Calculated properties

According to PBEsol, intermetallic WMo3 in P2/m, monoclinic has a DOS within ~0.2 eV of E_F of 0.578 states/eV per atom, an average v_F of 7.251 10⁵ m/s, a polycrystalline shear modulus in the Voigt-Reuss-Hill approximation of 135.1 GPa, a modulus of elasticity (Hill average) of 351.0 GPa, a directionally averaged bare plasma frequency of 8.325 eV and a bulk resistivity × MFP, directional mean of 6.453 10⁻¹⁶ Ω m².
According to PBEsol, Ga2ScN3 (gallium scandium nitride) in I-4m2, tetragonal has a hole conductivity effective mass (directional harmonic mean) of 0.975 mₑ, a polycrystalline shear modulus in the Voigt-Reuss-Hill approximation of 63.18 GPa, a modulus of elasticity (Hill average) of 168.6 GPa, a single-crystal elastic constant C11 of 306.4 GPa and a single-crystal elastic constant C12 of 64.13 GPa.
At the HSE06 level, CsBrO3 in R3m shows a magnetic moment of 0.0 μB/atom.
At the r2SCAN level, TiTaCu2 in P-6m2 shows an out-of-plane (c-axis) ρλ product of 8.600 10⁻¹⁶ Ω m².
At the PBEsol level, Na3LiO2 (sodium lithium oxide) in Pn-3m, cubic shows a mean clamped-ion dielectric constant of 3.151, an isotropically averaged refractive index n(λ → ∞) of 1.775 and a Δn (n_e − n_o) of 0.000.
According to r2SCAN, intermetallic Na3YHg4 in Im-3m, cubic has an enthalpy of formation of -0.3 eV atom⁻¹.
At the PBEsol level, Ca2MgC3N6 in C2/m shows an average electron effective mass of 0.62 mₑ.
According to r2SCAN, TiMoSi (titanium molybdenum silicide) in P-62m, hexagonal has a magnetic moment of 0.0 μB/atom.
At the PBEsol level, GeSi3O8 in C2, monoclinic (in the SnSi3O8 lattice) (remark: doubtful) shows a calculated electronic band gap of 4.6 eV.
According to rSCAN, Li3As (lithium arsenide) in Fm-3m, cubic (in the Li3Sb lattice) has an average electron effective mass of 0.37 mₑ.
According to HSE06, LiScSe2 in P3m1 has a calculated electronic band gap of 2.4 eV.
At the r2SCAN level, CrFeSi2 in P21 shows a V/N of 12 Å3/atom.
At the r2SCAN+U level, PbMnSi2O6 in C2, monoclinic shows a maximum atomic magnetic moment μ_max of 4.13 Bohr magnetons, a net magnetization of 0.00 T and a FM stabilisation energy against the most favourable competing order of -20.3 meV per magnetic atom.
At the r2SCAN level, Zn2SSe in Pmn2_1, orthorhombic (+1.6% biaxial strain in (010), no Poisson relaxation) shows a ΔE vs. the undeformed cell of 5.449 meV per atom and a mean in-plane stress σ_∥ (positive = tensile) of 2.494 GPa.
According to r2SCAN, MgIrF7 (magnesium iridium fluoride) in Imma, orthorhombic has a calculated density of 4.32 g cm⁻³ and a cohesive energy of 4.04 eV atom⁻¹.
At the LDA against the same structure level, RhO(OH) (rhodium oxyhydroxide) in R3m, rhombohedral (compare: structure) shows a LDA energy above the lower-energy polymorph in the trial report of 61 meV per atom.
According to r2SCAN, TmAlCO in P6_3mc, hexagonal (remark: 4f moments left out) has a magnetic moment of 0.0 μB/atom.
According to r2SCAN+rVV10, WTe2 (tungsten ditelluride) in R3m, rhombohedral has a V/N of 26 Å3/atom.
At the HSE06 level, ZnAlSbSe in Cc shows a calculated electronic band gap of 1.9 eV.
At the the free ion's multiplets level, SmMgZn2 in Fm-3m shows a free-ion μ_eff of the f ion at 300 K of 1.6 Bohr magnetons.
According to PET-OMat-S (machine-learned potential), NbMo2CN2 in P-6m2, hexagonal has a V/N of 11 Å3/atom.
According to HSE (33% exact exchange) defect energies in mass action, phosphorus-doped ZnTe with a dopant concentration of 10^19.42 cm⁻³, grown at 1000 °C and anion share 0.4 has a log10 of the free hole concentration p in cm⁻³ of 19.42, a log₁₀(compensating charge density/cm⁻³) of 16.87 and a dopant chemical potential relative to saturation of 0.00143 eV.
According to r2SCAN, a two-dimensional (2D) nanosheet of PtSe2 (platinum diselenide) has a calculated electronic band gap of 1.6 eV.
At the r2SCAN+U+rVV10 level, VCl3 in P63/mcm shows a calculated density of 2.73 g cm⁻³ and an energy above the lowest-energy combination of other phases of 45 meV per atom. Experiment gives VCl3 (R-3) a density of 2.87 g/cm³ (X-ray density).
At the r2SCAN level, TaNb2GaC2 (tantalum niobium gallium carbide) in P6_3/mmc, hexagonal shows a calculated density of 9.60 g cm⁻³, a cohesive energy of 7.15 eV atom⁻¹ and a DOS at the Fermi level of 0.111 per eV per atom.
According to r2SCAN+rVV10, ZrVF6 (zirconium vanadium fluoride) in R-3, rhombohedral has a maximum atomic magnetic moment μ_max of 2.23 Bohr magnetons, a net magnetization of 0.00 T and a FM stabilisation energy against the most favourable competing order of -1 meV per magnetic atom.
At the PBEsol level, HfZrTi2N4 (hafnium zirconium titanium nitride) in Pmmm, orthorhombic (biaxial ε_∥ = -2.4%, (100) plane) shows a DOS within ~0.2 eV of E_F of 0.385 states/eV per atom, a ΔE vs. the undeformed cell of 23.89 meV per atom and a mean in-plane stress σ_∥ (positive = tensile) of -15.44 GPa.
According to r2SCAN, ScTiWReC4 in P3m1, trigonal has a calculated density of 10.16 g cm⁻³, a cohesive energy of 7.32 eV atom⁻¹ and a DOS at the Fermi level of 0.15 per eV per atom.
According to rev-vdW-DF2, TeO2 (tellurium dioxide) in P2_1/c, monoclinic has a calculated density of 5.73 g cm⁻³ and an energy above the lowest-energy combination of other phases of 7 meV per atom. In the lab, TeO2 (paratellurite, P41212) shows a density of 6 g/cm³ (293 K).
At the r2SCAN level, ScInN2 (scandium indium nitride) in R3m, rhombohedral (remark: doubtful: it includes the strain energy of another functional's geometry) shows an enthalpy of formation of -1.0 eV atom⁻¹.
According to r2SCAN, Li2MoO4 (lithium molybdate) in P-42m, tetragonal has a magnetic moment of 0.0 μB/atom.
According to PBE+D3(BJ), a two-dimensional (2D) nanosheet of 2H beta-gallium selenide (3-layer) has a cleavage energy of 0.3 J m-2.